Task: estimate the r2SCAN result for Pd2Ni5IrSi8 (palladium nickel iridium silicide) (#8).
Answer: cell volume (32 atoms) 415.6 Å³ and volume per atom 12.99 Å³

Q: What does r²SCAN+rVV10 give for RbAgSrI4 (rubidium silver strontium iodide) (#11)?
A: The cell volume (Z = 2) is 563.2 Å³ and the volume per atom is 40.23 Å³.

Q: What does LDA give for SeO2 (P42/mbc)?
A: The cell volume is 325.0 Å³ and the number of formula units Z is 8.

Task: estimate the PET-MAD-S 1.6 (machine-learned potential) result for BaSrAgCuO4 (#47).
Answer: cell volume 119.8 Å³ and number of atoms in the cell 8

Q: What does r2SCAN give for LiPd2F6 (C2/c)?
A: The cell volume (Z = 4) is 433.1 Å³ and the volume per atom is 12.03 Å³.

Q: What does PBEsol give for RbAu3Se2 (rubidium gold selenide) (#164)?
A: The cell volume (Z = 1) is 168.8 Å³.

Task: estimate the r2SCAN result for the Ti-Zn compound TiZn (#227).
Answer: cell volume 1501 Å³ and number of atoms in the cell 96

Q: What does r2SCAN give for AgAl2S3I (#8)?
A: The cell volume is 344.8 Å³ and the number of formula units Z is 2.

Q: What does r²SCAN+rVV10 give for PbTeBr6 (#148)?
A: The cell volume (hexagonal axes, Z = 3) is 796.6 Å³.

Q: What does PBEsol give for cubic spinel ZnIn2O4?
A: The cell volume (Z = 8) is 713.0 Å³.

Q: What does PET-OMat-S (machine-learned potential) give for Nb4Ge4BiSb3 (#107)?
A: The cell volume is 476.3 Å³ and the number of atoms in the cell is 24.

Q: What does r²SCAN+U give for La2CoO5 (lanthanum cobalt oxide) (#62)?
A: The cell volume is 481.3 Å³ and the number of atoms in the cell is 32.

Task: estimate the r2SCAN result for KNa4Pd3F12 (potassium sodium palladium fluoride) (#204).
Answer: cell volume 546.8 Å³, number of atoms in the cell 40 and volume per atom 13.67 Å³

Task: estimate the r2SCAN result for LuCu2Si2 (lutetium copper silicide) (#139).
Answer: cell volume (Z = 2) 150.3 Å³

Q: What does PBEsol give for BaGa2Ge4 (barium gallium germanide) (#12)?
A: The cell volume is 341.0 Å³, the number of formula units Z is 2 and the volume per atom is 24.36 Å³.

Q: What does PBEsol give for Ho4GaS3 (Pm-3m)?
A: The cell volume (Z = 1) is 167.2 Å³ and the volume per atom is 20.90 Å³.

Q: What does r2SCAN give for Ni15ZnGe4 (P4/mmm)?
A: The cell volume (Z = 1) is 220.6 Å³.

Q: What does PBE give for SnSi2O6 (C2)?
A: The cell volume is 267.1 Å³ and the number of atoms in the cell is 18.

Q: What does PBEsol give for Sc2O3 (scandium oxide) (#167)?
A: The cell volume (hexagonal axes) is 345.1 Å³ and the number of formula units Z is 6.

Task: estimate the MACE-MPA-0+D3(BJ) (machine-learned potential) result for KLaRu2O6 (potassium lanthanum ruthenium oxide) (#38).
Answer: cell volume 247.8 Å³ and number of formula units Z 2

Q: What does PBEsol give for Co7MnNi2 (P3m1) (remark: doubtful)?
A: The cell volume is 102.8 Å³ and the number of atoms in the cell is 10.

Q: What does r2SCAN give for the Zr-In-Al compound ZrInAl (#141)?
A: The cell volume is 478.1 Å³ and the number of formula units Z is 8.

Q: What does PBEsol give for the Co-Pt-Ni-Al compound CoPtNiAl (#160)?
A: The cell volume (hexagonal axes, 12 atoms) is 151.0 Å³ and the volume per atom is 12.59 Å³.

Q: What does r2SCAN give for LaIrGe (lanthanum iridium germanide) (#198)?
A: The cell volume is 275.6 Å³ and the number of formula units Z is 4.